First-principles data

[r²SCAN] FePd4Ag2 in R-3m (remark: metallic, and in good metals electrons carry most of the heat): Pugh's ratio B/G = 2.99, longitudinal wave velocity = 4.51 km s⁻¹, transverse sound velocity = 2.17 km s⁻¹, mean sound velocity v_m = 2.44 km s⁻¹, Debye temperature = 293 K, minimum lattice thermal conductivity κ_min = 0.80 W/mK
[r2SCAN with spin–orbit coupling] GaSnBrCl2 in P21/m: valence-band spin-splitting energy = 0.00 meV, k-linear spin-splitting coefficient of the valence band = 0.00 eV Å, conduction-band spin splitting Δ_c = 0.00 meV, SOC-induced spin-splitting parameter α (conduction band) = 0.00 eV Å
[GGA-PBEsol] Nb2NiAs in P21/m (remark: without LO-TO splitting): highest Γ-point phonon frequency = 315 cm^-1
[r²SCAN] LaAuOSe in Cmme, (111) slab, outermost layer a half layer of Au, subsurface Se: average surface stress (f_xx + f_yy)/2 (positive in tension) = 0.6 N/m
[GGA-PBEsol] ordered ZnSe0.8Te0.2 in I-4m2: lowest optical-branch frequency at the BZ center (negative for an imaginary mode) = 45.87 cm^-1
[r2SCAN+U] cubic perovskite KNiF3: pressure coefficient of the band gap dE_g/dP = 13.4 meV/GPa, theoretical derivative of the band gap with respect to ln V = -1.16 eV, theoretical rate of change of the minimum vertical gap with the natural logarithm of volume = -1.25 eV, logarithmic derivative of the magnetic moment with respect to volume = 0.06, bulk modulus B = 86.0 GPa; vs observed: bulk modulus 83.41 GPa (perovskite, 298 K, isothermal, ultrasonic pulse)
[r²SCAN] Hf2Fe2Zn in Immm: compression modulus = 130 GPa
[r2SCAN+rVV10] KGdAuSe3 in Cmcm: V_zz(K) = 0.06 ×10²¹ V/m², K quadrupolar asymmetry parameter η_Q = 0.79, magnitude of the K quadrupole coupling constant = 0.083 MHz, maximum potassium nuclear quadrupole resonance (NQR) frequency = 0.045 MHz, V_zz(Gd) = 5.70 ×10²¹ V/m², Gd quadrupolar asymmetry parameter η_Q = 0.43